First-principles data

TiCu₂ in I4/mmm, no. 139 was studied in DFT (r2SCAN), where its absolute value of eQV_zz/h at the copper nucleus equals 5.13 MHz and its highest-frequency Cu NQR line equals 2.56 MHz.
BaScIO₆ in P312, no. 149 was studied in DFT (r2SCAN), where its absolute value of eQV_zz/h at the scandium nucleus equals 16.3 MHz, its highest-frequency Sc NQR line equals 3.50 MHz, its I-site V_zz equals 0.39 ×10²¹ V/m², its I-site field-gradient asymmetry parameter equals 0.00, its absolute value of eQV_zz/h at the iodine nucleus equals 6.47 MHz and its highest-frequency I NQR line equals 1.94 MHz.
CsRbAuH₃ in P6₃/mmc, no. 194 was studied in DFT (r2SCAN), where its enthalpy of formation equals -0.26 eV/atom.
Pu₃As₂O₂ in C2/m, no. 12 was studied in DFT (r2SCAN), where its magnetization equals 1.15 T and its Fermi-level spin polarization equals 100 %.
A hafnium atom occupying a zinc lattice site in zincblende ZnTe was studied in DD-RSH-CAM, where its full width at half maximum of the emission band at 300 K for electron capture at charge +2 equals 0.22 eV.
Within r2SCAN+rVV10, the Li(111) (Im3̄m)/MgO₂H₂(0001) (P3̄m1) interface is found to have a shortest nearest-neighbour distance across the interface of 2.02 Å and an interfacial dipole energy of 3.33 eV.
A lithium atom occupying a gallium lattice site in wurtzite GaN in P6₃mc, no. 186 was studied in DFT (r2SCAN), where its (+/0) level relative to the valence band maximum equals -0.15 eV, its (0/-) level relative to the valence band maximum equals 0.26 eV and its (-/2-) level relative to the valence band maximum equals 0.72 eV. In experiments on GaN (wurtzite, P63mc), the defect level above the valence band is 0.75 eV (for Li, acceptor, Ga site).
BaMnRuO₆ in P312, no. 149 was studied in r2SCAN + SOC, where its m_orb(Ru) for M ∥ [120] equals -0.047 μ_B.
Within DFT (r2SCAN), CaCo3ZnAl in P2/m is found to have a lowest q = 0 optical phonon frequency ν_opt (minus sign if imaginary) of 134.9 cm⁻¹.
Within r2SCAN+rVV10, CdSb₂(110) in I4₁22, no. 98 (a half-occupied layer of Cd termination above 2 Sb) is found to have an isotropic part of the surface stress tensor (positive for tension) of -0.4 N/m.
Electron transport in NaCuTiS₃ in Pnma, no. 62 was studied in HSE06 + SOC, where its S (900 K, doping 1e+18 cm⁻³) equals -197 μV/K, its S (900 K, doping 1e+19 cm⁻³) equals -500 μV/K, its S (900 K, doping 1e+20 cm⁻³) equals -318 μV/K and its S (900 K, doping 1e+21 cm⁻³) equals -125 μV/K.
Within DFT (r2SCAN), Ag₆Zn₅Al in Cmmm, no. 65 is found to have a hyperbolic bandwidth of 0.00 eV and an average interband contribution to Im(ε) in the 800–2500 nm range of 6.2.
Within DFT (r2SCAN), Cs₄LiNp₃O₁₂ in Immm, no. 71 is found to have an energy separation to the next valence band of the same spin of 0.66 eV and an E_VBM − E_VBM(opposite spin) of 0.05 eV.
Within DFT (r2SCAN), Sr₂IrPd₃Sn₄ in P4̄m2, no. 115 is found to have an Im ε_inter at ħω = 0.5 eV of 41, an Im ε_inter at ħω = 0.75 eV of 46, an Im ε_inter at ħω = 1 eV of 41, an Im ε_inter at ħω = 1.25 eV of 30, an Im ε_inter at ħω = 1.5 eV of 20 and an Im ε_inter at ħω = 2 eV of 10.
NiRh₄CuGa₂ in P4/mmm, no. 123 was studied in DFT (r2SCAN), where its Ni 3d partial density of states at the Fermi level per eV per Ni atom equals 0.41, its Rh 4d partial density of states at the Fermi level per eV per Rh atom equals 0.63, its Cu 3d partial density of states at the Fermi level per eV per Cu atom equals 0.38, its Ga 4s partial density of states at the Fermi level per eV per Ga atom equals 0.030 and its Ga 4p partial density of states at the Fermi level per eV per Ga atom equals 0.10.
Within DFT (r2SCAN), KSb₂O₄(PO₄) in C2/c, no. 15 is found to have a G of 53.7 GPa, a modulus of elasticity of 133 GPa, a Poisson's ratio (μ) of 0.24, a calculated density of 4.46 g/cm3, a bulk modulus B of 80.4 GPa and a universal anisotropy factor A_U of 0.40.
YMoN3 in C2/c (at 600 K) was studied in DFT (r2SCAN), where its phonon thermal conductivity (κ_ph) equals 3.2 W/(m·K), its phonon thermal conductivity of the isotopically pure crystal equals 3.2 W/(m·K), its polycrystalline lattice thermal conductivity (100 nm grain size) equals 2.7 W/(m·K), its lattice thermal diffusivity equals 1.3 mm²/s, its heat capacity at constant volume (C_v) equals 2.53 MJ/(m³ K) and its anharmonic phonon line width in % of frequency (heat-capacity-weighted average) equals 3.9.
Within DFT (r2SCAN), La₄RuPt in C2/c, no. 15 is found to have a Pt 5d electron count per atom (filled states) of 8.9 and a mean energy of the filled platinum 5d states measured from the Fermi level of -3.62 eV.
K2HgPdBr6 in P21/c was studied in r2SCAN+rVV10, where its K-site V_zz equals -0.82 ×10²¹ V/m², its K-site field-gradient asymmetry parameter equals 0.59, its absolute value of eQV_zz/h at the potassium nucleus equals 1.19 MHz and its highest-frequency K NQR line equals 0.629 MHz.
Within DFT (PBEsol), SrIrFeGe₂ in I4̄m2, no. 119 is found to have a total magnetic moment per atom of 0.09 μB per atom.
Within r2SCAN+rVV10 and r2SCAN, Ba₃SrCa₂Te₆ in C2/m, no. 12 is found to have a Fröhlich coupling constant α for holes of 1.57, a polaron binding energy E_p (holes) of 33 meV, a polaron mass for holes of 0.61 m0 and an average ħω_LO of 21 meV.
FeNiPt2 in P4/mmm was studied in DFT (r2SCAN), where its total magnetic moment per atom equals 1.29 μB per atom.
Mg₄ZnIn₄ in I4/mmm, no. 139 was studied in DFT (r2SCAN), where its average net Bader charge per Mg atom equals 1.38 e, its average net Bader charge per Zn atom equals -1.05 e and its average net Bader charge per In atom equals -1.12 e.
Y₃GaSe₂ in Immm, no. 71 (+2% biaxial strain in (001), no Poisson relaxation) was studied in PET-OMAD-S (machine-learned potential) (remark: without LO-TO splitting), where its highest optical phonon frequency at Γ equals 193 cm⁻¹.
SrLaPt2Zn2 in P-3m1 was studied in BLYP, where its volume equals 24.7 Å³ per atom.
Within hybrid DFT (HSE06), beta-K2SO4-type Rb₂CoCl₄(101) (2 Cl termination above Rb, from the bulk band edges) is found to have a surface electron affinity χ of 2.31 eV.
Within DFT (r2SCAN), Sr₂Cu₃ in Cmcm, no. 63 is found to have a volume of 24.7 Å³ per atom.
Within DFT (r2SCAN), HoPdSn in P6̄2m, no. 189 is found to have an enthalpy of formation of -0.99 eV/atom.
Within DFT (r2SCAN), Y₂Si₃ in Cmcm, no. 63 is found to have an Im ε_inter at ħω = 3 eV of 12 and an Im ε_inter at ħω = 5 eV of 10.
The (10-11) surface of CeGa2 in P6/mmm (ending in Ga over Ce) was studied in DFT (r2SCAN), where its γ_surf equals 1.03 J/m^2.
Within r2SCAN+U+rVV10, α-quartz GeO₂ is found to have a calculated energy gap of 4.19 eV. When it is measured, the band gap is 6.6 eV (hexagonal, quartz type).
Ca₂ScHfO₆ in P2₁/c, no. 14 was studied in DFT (r2SCAN) (remark: metallic, and in good metals electrons carry most of the heat), where its Pugh's ductility index (B/G) equals 2.51, its P-wave velocity V_P equals 6.59 km/s, its shear wave velocity equals 3.36 km/s, its mean acoustic wave velocity equals 3.77 km/s, its θ_D equals 481 K and its amorphous limit of the lattice thermal conductivity equals 1.4 W/(m·K).